We ran r²SCAN+U on CaCrGe2O6 (P21/c) and found that its mean Bader charge on calcium atoms is 1.65 e, its mean Bader charge on chromium atoms is 1.49 e, its mean Bader charge on germanium atoms is 2.45 e and its mean Bader charge on oxygen atoms is -1.34 e.
When Yb2In (Pnma) is calculated with r2SCAN, the mean Bader charge on ytterbium atoms is 1.06 e and the mean Bader charge on indium atoms is -2.12 e.
When La$_{3}$Mg$_{2}$Au$_{3}$Al (#38) is calculated with r2SCAN, the mean Bader charge on lanthanum atoms is 1.42 e, the mean Bader charge on magnesium atoms is 1.31 e, the mean Bader charge on gold atoms is -2.43 e and the mean Bader charge on aluminum atoms is 0.41 e.
We ran r2SCAN on wadeite-type Rb$_{2}$TiSi$_{3}$O$_{9}$ and found that its mean Bader charge on rubidium atoms is 0.88 e, its mean Bader charge on titanium atoms is 2.47 e, its mean Bader charge on silicon atoms is 3.32 e and its mean Bader charge on oxygen atoms is -1.58 e.
When Zr$_{7}$Ni$_{10}$ (#64) is calculated with r2SCAN, the mean Bader charge on zirconium atoms is 1.48 e and the mean Bader charge on nickel atoms is -1.04 e.
We ran r2SCAN on Rb$_{2}$Rh$_{3}$S$_{4}$ (#69) and found that its mean Bader charge on rubidium atoms is 0.82 e, its mean Bader charge on rhodium atoms is 0.32 e and its mean Bader charge on sulfur atoms is -0.65 e.
We ran r2SCAN on Mg$_{5}$Ga (#65) and found that its mean Bader charge on magnesium atoms is 0.73 e and its mean Bader charge on gallium atoms is -3.67 e.
When C$_{16}$H$_{14}$INS (#2) is calculated with r²SCAN+rVV10, the mean Bader charge on carbon atoms is 0.03 e, the mean Bader charge on hydrogen atoms is 0.09 e, the mean Bader charge on nitrogen atoms is -1.29 e, the mean Bader charge on sulfur atoms is 0.28 e and the mean Bader charge on iodine atoms is -0.73 e.
When YAuAl$_{4}$ (#63) is calculated with r2SCAN, the mean Bader charge on yttrium atoms is 1.51 e, the mean Bader charge on gold atoms is -3.67 e and the mean Bader charge on aluminum atoms is 0.54 e.
We ran r2SCAN on Pu2C3-type Y$_{2}$C$_{3}$ and found that its mean Bader charge on yttrium atoms is 1.73 e and its mean Bader charge on carbon atoms is -1.15 e.
When MnFeIrSi (F-43m) is calculated with r2SCAN, the mean Bader charge on manganese atoms is 0.79 e, the mean Bader charge on iron atoms is 0.11 e, the mean Bader charge on iridium atoms is -1.51 e and the mean Bader charge on silicon atoms is 0.61 e.
When C$_{9}$H$_{7}$BrO$_{2}$ (#1) is calculated with r²SCAN+rVV10, the mean Bader charge on carbon atoms is 0.20 e, the mean Bader charge on hydrogen atoms is 0.09 e, the mean Bader charge on oxygen atoms is -1.20 e and the mean Bader charge on bromine atoms is -0.07 e.
When Ca$_{4}$Ce$_{3}$NpN$_{8}$ (#166) is calculated with r2SCAN, the mean Bader charge on calcium atoms is 1.46 e, the mean Bader charge on cerium atoms is 1.97 e, the mean Bader charge on neptunium atoms is 2.10 e and the mean Bader charge on nitrogen atoms is -1.73 e.
When Rb2B10O14(OH)4·H2O (P-1) is calculated with r2SCAN, the mean Bader charge on rubidium atoms is 0.91 e, the mean Bader charge on hydrogen atoms is 0.64 e, the mean Bader charge on boron atoms is 2.43 e and the mean Bader charge on oxygen atoms is -1.58 e.
We ran r2SCAN on BiSbTeO6 (P-31c) and found that its mean Bader charge on bismuth atoms is 2.08 e, its mean Bader charge on antimony atoms is 3.04 e, its mean Bader charge on tellurium atoms is 2.36 e and its mean Bader charge on oxygen atoms is -1.25 e.
We ran r2SCAN on Ba8SrCa3W4O24 (P-1) and found that its mean Bader charge on barium atoms is 1.60 e, its mean Bader charge on strontium atoms is 1.58 e, its mean Bader charge on calcium atoms is 1.57 e, its mean Bader charge on tungsten atoms is 3.13 e and its mean Bader charge on oxygen atoms is -1.32 e.
When Hf$_{2}$ZrNi$_{4}$As$_{4}$ (#6) is calculated with r2SCAN, the mean Bader charge on hafnium atoms is 1.63 e, the mean Bader charge on zirconium atoms is 1.64 e, the mean Bader charge on nickel atoms is -0.22 e and the mean Bader charge on arsenic atoms is -1.01 e.
We ran r²SCAN+U+rVV10 on AgFe2Cl6 (C2) and found that its mean Bader charge on silver atoms is 0.67 e, its mean Bader charge on iron atoms is 1.45 e and its mean Bader charge on chlorine atoms is -0.60 e.
We ran r2SCAN on LiAcMgPt$_{2}$ (#119) and found that its mean Bader charge on lithium atoms is 0.85 e, its mean Bader charge on actinium atoms is 1.73 e, its mean Bader charge on magnesium atoms is 1.49 e and its mean Bader charge on platinum atoms is -2.04 e.
When Ba$_{8}$Ag$_{2}$Ga (#8) is calculated with r2SCAN, the mean Bader charge on barium atoms is 0.69 e, the mean Bader charge on silver atoms is -1.73 e and the mean Bader charge on gallium atoms is -2.09 e.
When Sr$_{2}$La$_{2}$Cr$_{3}$MoO$_{12}$ (#12) is calculated with r²SCAN+U, the mean Bader charge on strontium atoms is 1.62 e, the mean Bader charge on lanthanum atoms is 2.15 e, the mean Bader charge on chromium atoms is 1.87 e, the mean Bader charge on molybdenum atoms is 2.61 e and the mean Bader charge on oxygen atoms is -1.31 e.
When Sr2CoTaO6 (C2/m, #12) is calculated with r²SCAN+U, the mean Bader charge on strontium atoms is 1.63 e, the mean Bader charge on cobalt atoms is 1.59 e, the mean Bader charge on tantalum atoms is 2.94 e and the mean Bader charge on oxygen atoms is -1.30 e.
We ran r2SCAN on PbZrO$_{3}$ (#74) and found that its mean Bader charge on lead atoms is 1.39 e, its mean Bader charge on zirconium atoms is 2.67 e and its mean Bader charge on oxygen atoms is -1.35 e.
When CaMg$_{2}$In$_{8}$ (#12) is calculated with r2SCAN, the mean Bader charge on calcium atoms is 1.32 e, the mean Bader charge on magnesium atoms is 1.40 e and the mean Bader charge on indium atoms is -0.51 e.
We ran r²SCAN+rVV10 on Cs$_{2}$BaInBr$_{5}$ (#36) and found that its mean Bader charge on cesium atoms is 0.85 e, its mean Bader charge on barium atoms is 1.55 e, its mean Bader charge on indium atoms is 0.68 e and its mean Bader charge on bromine atoms is -0.78 e.
When C$_{4}$H$_{10}$N$_{2}$O$_{10}$Zn (#15) is calculated with r²SCAN+rVV10, the mean Bader charge on nitrogen atoms is 0.88 e, the mean Bader charge on hydrogen atoms is 0.30 e, the mean Bader charge on zinc atoms is 1.44 e, the mean Bader charge on carbon atoms is 0.48 e and the mean Bader charge on oxygen atoms is -0.81 e.
When Ca$_{2}$CoPt$_{4}$Ge$_{3}$ (#115) is calculated with r2SCAN, the mean Bader charge on calcium atoms is 1.45 e, the mean Bader charge on cobalt atoms is 0.41 e, the mean Bader charge on platinum atoms is -1.06 e and the mean Bader charge on germanium atoms is 0.31 e.
When TiNiRhIn (#119) is calculated with r2SCAN, the mean Bader charge on titanium atoms is 1.42 e, the mean Bader charge on nickel atoms is -0.51 e, the mean Bader charge on rhodium atoms is -1.15 e and the mean Bader charge on indium atoms is 0.24 e.
When LaFeNi2 (P63/mmc) is calculated with r2SCAN, the mean Bader charge on lanthanum atoms is 1.41 e, the mean Bader charge on iron atoms is -0.01 e and the mean Bader charge on nickel atoms is -0.70 e.
We ran r2SCAN on LaNi$_{2}$Au$_{3}$ (#191) and found that its mean Bader charge on lanthanum atoms is 1.66 e, its mean Bader charge on nickel atoms is 0.01 e and its mean Bader charge on gold atoms is -0.56 e.
When ScInSeS (#160) is calculated with r2SCAN, the mean Bader charge on scandium atoms is 1.83 e, the mean Bader charge on indium atoms is 0.65 e, the mean Bader charge on selenium atoms is -1.21 e and the mean Bader charge on sulfur atoms is -1.28 e.
When Ti$_{2}$TaPt (#40) is calculated with r2SCAN, the mean Bader charge on titanium atoms is 1.10 e, the mean Bader charge on tantalum atoms is 0.34 e and the mean Bader charge on platinum atoms is -2.54 e.